Computed values

1. C17H18Br2N2O [C2/c]: r2SCAN+rVV10 electron mass 3° off the [101̄] direction 1.1 m_0, electron effective mass m_e* along the b direction 4.3 m_0, electron mass 17° off the [101] direction 7.2 m_0
2. O₄PaTi [P2/c]: DFT-r2SCAN conduction-band effective mass 10° off the bc-plane normal 1.2 m_0, effective electron mass at 10° to the c direction 9.6 m_0, electron effective mass m_e* along the b direction 10 m_0
3. Br₈Ga₂SrU [P2/m]: r2SCAN+U effective mass of electrons normal to the (100) plane 12 m_0
4. SrMg2ZnF8 [Cmmm]: DFT-r2SCAN electron effective mass along [001] 0.54 m_0, m_e* along a 0.55 m_0, electron effective mass m_e* along the b direction 0.57 m_0
5. BiGaV2O8 [P-3m1]: DFT-r2SCAN electron mass m* in the basal (ab) plane 1.4 m_0
6. Ga₂MnSSe₃ [P1]: DFT-r2SCAN electron mass 15° off the [11̄1̄] direction 0.58 m_0, effective electron mass along a direction 16° from [010] 0.64 m_0, effective electron mass at 18° to the ab-plane normal 0.83 m_0
7. O₃RhY [C2/c]: DFT-r2SCAN electron mass 6° off the [101̄] direction 1.4 m_0, electron effective mass m_e* along the b direction 4.0 m_0, electron mass 9° off the [101] direction 5.0 m_0
8. CsTlNiBr4 [P21/m]: r2SCAN+U+rVV10 electron effective mass m_e* along the b direction 31 m_0
9. B₃O₉Sr₃Y [R3̄]: DFT-r2SCAN electron mass m* in the basal (ab) plane 0.55 m_0, electron effective mass along [001] 0.67 m_0
10. CaCo₂O₄ [I4₁/a]: r2SCAN+U electron mass m* in the basal (ab) plane 2.7 m_0, electron effective mass along [001] 8.5 m_0
11. Dy6IrO12 [R-3]: DFT-r2SCAN electron mass m* in the basal (ab) plane 20 m_0, electron effective mass along [001] 30 m_0
12. Al2VBr8 [C2/m]: r2SCAN+U+rVV10 electron mass 21° off the [101] direction 6.2 m_0, electron effective mass m_e* along the b direction 23 m_0
13. F₆MgSnZn [P312]: DFT-r2SCAN electron mass m* in the basal (ab) plane 0.66 m_0, electron effective mass along [001] 0.59 m_0
14. PbScO2F [P4mm]: DFT-r2SCAN electron mass m* in the basal (ab) plane 0.44 m_0, electron effective mass along [001] 0.32 m_0
15. tetragonal Ca₃Mn₂O₇: r2SCAN+U electron mass m* in the basal (ab) plane 0.28 m_0
16. CsF₆W [C2/c]: r2SCAN+U electron effective mass m_e* along the b direction 33 m_0, conduction-band effective mass along the [101̄] axis 42 m_0